Computed values

S3 Se1 V1 W1 (No. 156) was studied in r²SCAN+D3(BJ)+SOC, where its DOS near E_F (about ±0.2 eV) equals 0.120 states/eV per atom, its max. atomic spin moment m_s equals 1.006 Bohr magnetons and its largest magnitude of the atomic orbital moment μ_L equals 0.007 Bohr magnetons.
Within rVV10, Cu7 Sn1 (No. 225) is found to have a DOS near E_F (about ±0.2 eV) of 0.297 states/eV per atom.
Au1 In1 Ni1 (No. 216) (at the lattice parameters of AuAgIn) was studied in WC, where its DOS near E_F (about ±0.2 eV) equals 0.830 states/eV per atom, its average v_F equals 5.114 10⁵ m/s and its max. atomic spin moment m_s equals 0.000 Bohr magnetons.
Within DFT-r2SCAN, As1 Nb1 Zr1 (No. 139) (at the lattice parameters of ZrNbSb) is found to have a DOS near E_F (about ±0.2 eV) of 0.542 states/eV per atom.
Within DFT-r2SCAN, B2 IrAl (Pm-3m) (+2.25% biaxial strain in the (110) plane) is found to have a DOS near E_F (about ±0.2 eV) of 0.301 states/eV per atom, an average v_F of 3.587 10⁵ m/s, a strain energy per atom of 17.79 meV/atom and an average in-plane stress (tensile positive) of 8.903 GPa.
Within DFT-HSE06, Se6 Sn2 Ti1 (No. 12) is found to have a DOS near E_F (about ±0.2 eV) of 0.084 states/eV per atom.
Br2 Cl1 Mn1 (No. 40) was studied in DFT-r2SCAN, where its DOS near E_F (about ±0.2 eV) equals 0.636 states/eV per atom, its electron spin polarization in an energy window around E_F equals 100 % and its max. atomic spin moment m_s equals 3.890 Bohr magnetons.
Within DFT-r2SCAN, Ir6 Nb1 Ti1 (No. 123) is found to have a DOS near E_F (about ±0.2 eV) of 0.473 states/eV per atom.